Calculated properties

Zr6NiRu5 (Immm, no. 71)
functional: DFT-r2SCAN
average Bader volume of Zr: 13.3 Å^3
average Bader volume of Ni: 17.1 Å^3
average Bader volume of Ru: 21.9 Å^3

La2CoIr3Ge4 (P-4m2)
functional: DFT-r2SCAN
average Bader volume of La: 20.3 Å^3
average Bader volume of Co: 14.3 Å^3
average Bader volume of Ir: 22.7 Å^3
average Bader volume of Ge: 15.5 Å^3

Ni6Cu5Sb (P2/m, no. 10)
functional: DFT-r2SCAN
average Bader volume of Ni: 11.3 Å^3
average Bader volume of Cu: 11.0 Å^3
average Bader volume of Sb: 15.8 Å^3

Ti6TaCo5 (Immm, no. 71)
functional: DFT-r2SCAN
average Bader volume of Ti: 10.2 Å^3
average Bader volume of Ta: 20.2 Å^3
average Bader volume of Co: 17.1 Å^3

Sr3Pt2P4 (C2/m, no. 12)
functional: DFT-r2SCAN
average Bader volume of Sr: 18.0 Å^3
average Bader volume of Pt: 25.9 Å^3
average Bader volume of P: 22.0 Å^3

La4Zn7Ge6 (C2/m, no. 12)
functional: DFT-r2SCAN
average Bader volume of La: 22.6 Å^3
average Bader volume of Zn: 16.9 Å^3
average Bader volume of Ge: 24.6 Å^3

La4Co3C5 (C2/m)
functional: DFT-r2SCAN
average Bader volume of La: 22.2 Å^3
average Bader volume of Co: 16.5 Å^3
average Bader volume of C: 13.1 Å^3

Y4MgFe (C2/m, no. 12)
functional: DFT-r2SCAN
average Bader volume of Y: 25.5 Å^3
average Bader volume of Mg: 37.2 Å^3
average Bader volume of Fe: 29.4 Å^3

CrFe4Ir (F-43m, no. 216)
functional: DFT-r2SCAN
average Bader volume of Cr: 11.1 Å^3
average Bader volume of Fe: 11.1 Å^3
average Bader volume of Ir: 20.2 Å^3

Sc6Mn5Al7 (P63/mcm)
functional: DFT-r2SCAN
average Bader volume of Sc: 12.6 Å^3
average Bader volume of Mn: 21.2 Å^3
average Bader volume of Al: 19.4 Å^3

YMnInTe3 (Cmcm, no. 63)
functional: r2SCAN+rVV10
average Bader volume of Y: 16.3 Å^3
average Bader volume of Mn: 15.5 Å^3
average Bader volume of In: 29.7 Å^3
average Bader volume of Te: 42.3 Å^3

Nb12AlSn3 (Pmmm, no. 47)
functional: DFT-r2SCAN
average Bader volume of Nb: 17.7 Å^3
average Bader volume of Al: 14.6 Å^3
average Bader volume of Sn: 22.4 Å^3

MgV4O10 (P-1, no. 2)
functional: r2SCAN+U
average Bader volume of Mg: 4.9 Å^3
average Bader volume of V: 7.8 Å^3
average Bader volume of O: 16.4 Å^3

Sc3AsN (Cmcm)
functional: DFT-r2SCAN
average Bader volume of Sc: 11.8 Å^3
average Bader volume of As: 29.9 Å^3
average Bader volume of N: 15.2 Å^3

Pd4Au3Sb2 (C2/m, no. 12)
functional: DFT-r2SCAN
average Bader volume of Pd: 16.3 Å^3
average Bader volume of Au: 18.4 Å^3
average Bader volume of Sb: 18.1 Å^3

ordered Ba0.5Sr0.5Mg (Fm-3m, no. 225)
functional: DFT-r2SCAN
average Bader volume of Ba: 35.6 Å^3
average Bader volume of Sr: 26.8 Å^3
average Bader volume of Mg: 47.6 Å^3